At the revPBE+D3 level, BaMnO3 (P6_3mc) shows a volume of the unit cell of 135.8 Å³ and a number of formula units Z of 2. According to r2SCAN+rVV10, Y4Sb3Te5 (Pmm2) has a unit-cell volume (Z = 1) of 338.4 Å³ and a volume per atom of 28.20 Å³. According to vdW-DF-C09, MgLaNi2P2 (P-3m1) has a conventional cell volume (6 atoms) of 93.79 Å³. At the DFT (LDA) level, SeI2 (P4_2/mnm) shows a volume of the unit cell of 216.5 Å³ and a number of atoms in the cell of 6. At the DFT-r2SCAN level, La2Ni3Pd4 (Fmmm) shows a cell volume V (36 atoms) of 613.3 Å³. According to DFT-r2SCAN, Ag23SnTcSb7O32 (C2) has a conventional cell volume of 1810 Å³ and a number of atoms in the cell of 128. According to MACE-MPA-0 (machine-learned potential), rhombohedral Al4C3 has a unit-cell volume (hexagonal axes, 21 atoms) of 244.5 Å³. According to PET-OMat-S (machine-learned potential), Nb2Co5Ir (I4/mmm) has a volume of the conventional unit cell of 203.7 Å³ and a number of formula units Z of 2. At the B3LYP+SOC level, Ag2HgSiS2Se2 (C2) shows a cell volume V (Z = 2) of 408.5 Å³ and a volume per atom of 25.53 Å³. At the DFT-PBEsol level, ordered Sc0.5Al0.5N (C2/m) shows a unit cell volume (16 atoms) of 157.2 Å³. At the DFT-r2SCAN level, WMn6Ir6 (I4/mmm) shows a cell volume V (26 atoms) of 363.0 Å³ and a volume per atom of 13.96 Å³. According to DFT-r2SCAN, MnFeB (C2/m) has a unit cell volume of 113.2 Å³ and a number of formula units Z of 4.